## tetragonal ZnPdScY (P4mm)
r2SCAN meta-GGA results
quadrupole coupling size (Zn): 0.470 MHz
highest NQR line (Zn): 0.141 MHz

## monoclinic AlBiS₃ (P2₁/c)
r²SCAN+rVV10 results
quadrupole coupling size (Al): 5.79 MHz
highest NQR line (Al): 1.54 MHz

## tetragonal AlGaFe₂Mn₂W₂ (P-4m2)
r2SCAN meta-GGA results
quadrupole coupling size (Al): 0.838 MHz
highest NQR line (Al): 0.251 MHz

## Ac2ZnMnO6 (C2/m)
r²SCAN+U results
quadrupole coupling size (Mn): 0.951 MHz
highest NQR line (Mn): 0.274 MHz
field gradient Vzz (Ac): -6.59 ×10²¹ V/m²
field gradient's asymmetry (Ac): 0.95

## tetragonal Sr₄SCl₆ (P4₂/nmc)
r²SCAN+rVV10 results
quadrupole coupling size (S): 2.14 MHz
highest NQR line (S): 1.07 MHz

## Sr10Bi3Sb3 (P-62m)
r²SCAN+rVV10 results
quadrupole coupling size (Sb): 69.3 MHz
highest NQR line (Sb): 18.9 MHz

## CuAu-I AlInAs₂
r²SCAN+rVV10 results
quadrupole coupling size (Al): 2.32 MHz
highest NQR line (Al): 0.697 MHz
field gradient Vzz (As): -2.55 ×10²¹ V/m²
field gradient's asymmetry (As): 0.50
quadrupole coupling size (As): 19.2 MHz
highest NQR line (As): 9.97 MHz

## orthorhombic RuTiSr₄O₈ (Cmmm)
r2SCAN meta-GGA results
quadrupole coupling size (Ru): 167 MHz
highest NQR line (Ru): 50.0 MHz

## rhombohedral CaSrLi₂I₆ (R3)
r²SCAN+rVV10 results
quadrupole coupling size (Ca): 0.243 MHz
highest NQR line (Ca): 0.052 MHz

## hexagonal BiInZr₄N₂ (P-6m2)
r2SCAN meta-GGA results
quadrupole coupling size (Bi): 391 MHz
highest NQR line (Bi): 65.2 MHz
field gradient Vzz (N): -0.22 ×10²¹ V/m²
field gradient's asymmetry (N): 0.00
quadrupole coupling size (N): 0.110 MHz
highest NQR line (N): 0.082 MHz

## hexagonal NbCuSe₂ (P6₃mc)
r2SCAN meta-GGA results
quadrupole coupling size (Nb): 24.5 MHz
highest NQR line (Nb): 4.09 MHz

## monoclinic InCu₂Ca₂ (C2/c)
r2SCAN meta-GGA results
quadrupole coupling size (Cu): 29.4 MHz
highest NQR line (Cu): 14.7 MHz
field gradient Vzz (In): 2.19 ×10²¹ V/m²
field gradient's asymmetry (In): 0.68
quadrupole coupling size (In): 41.0 MHz
highest NQR line (In): 6.57 MHz

## tetragonal Pd₄SrSi₄ (I4/m)
r2SCAN meta-GGA results
quadrupole coupling size (Pd): 126 MHz
highest NQR line (Pd): 36.9 MHz
field gradient Vzz (Si): -1.76 ×10²¹ V/m²
field gradient's asymmetry (Si): 0.52

## trigonal Sn₂Ni₂HfSc (P3m1)
r2SCAN meta-GGA results
quadrupole coupling size (Hf): 18.5 MHz
highest NQR line (Hf): 3.97 MHz

## monoclinic CeLiCsSe₃ (P2₁/m)
r²SCAN+rVV10 results
quadrupole coupling size (Li): 0.040 MHz
highest NQR line (Li): 0.023 MHz
field gradient Vzz (Ce): 7.84 ×10²¹ V/m²
field gradient's asymmetry (Ce): 0.21

## ZrNi2Pd (P4/mmm)
r2SCAN meta-GGA results
quadrupole coupling size (Ni): 15.5 MHz
highest NQR line (Ni): 8.30 MHz
field gradient Vzz (Pd): -7.38 ×10²¹ V/m²
field gradient's asymmetry (Pd): 0.00
quadrupole coupling size (Pd): 118 MHz
highest NQR line (Pd): 35.3 MHz

## rhombohedral TcBaLi₃N₃ (R-3)
r2SCAN meta-GGA results
quadrupole coupling size (Ba): 87.2 MHz
highest NQR line (Ba): 43.6 MHz
field gradient Vzz (Tc): -0.60 ×10²¹ V/m²
field gradient's asymmetry (Tc): 0.00
quadrupole coupling size (Tc): 1.88 MHz
highest NQR line (Tc): 0.313 MHz

## triclinic BaCu₂P₂O₈ (P-1)
r²SCAN+U results
quadrupole coupling size (Cu): 92.2 MHz
highest NQR line (Cu): 46.3 MHz
field gradient Vzz (P): -2.70 ×10²¹ V/m²
field gradient's asymmetry (P): 0.87

## monoclinic ZnBa₂F₈ (C2/m)
r2SCAN meta-GGA results
quadrupole coupling size (Zn): 6.03 MHz
highest NQR line (Zn): 1.62 MHz

## triclinic AlGa (P-1)
r2SCAN meta-GGA results
quadrupole coupling size (Al): 1.34 MHz
highest NQR line (Al): 0.400 MHz

## Sr2MnInS5 (Cmc21)
r2SCAN meta-GGA results
quadrupole coupling size (In): 218 MHz
highest NQR line (In): 34.3 MHz

## tetragonal Zn₂HfLa (P4/mmm)
r2SCAN meta-GGA results
quadrupole coupling size (Hf): 1547 MHz
highest NQR line (Hf): 331 MHz
field gradient Vzz (Zn): -0.14 ×10²¹ V/m²
field gradient's asymmetry (Zn): 0.00
quadrupole coupling size (Zn): 0.402 MHz
highest NQR line (Zn): 0.121 MHz

## C8H6BrN3S (P21/c)
r²SCAN+rVV10 results
quadrupole coupling size (Br): 550 MHz
highest NQR line (Br): 275 MHz

## Sc2Cu4Be3 (Fmmm)
r2SCAN meta-GGA results
quadrupole coupling size (Cu): 8.28 MHz
highest NQR line (Cu): 4.53 MHz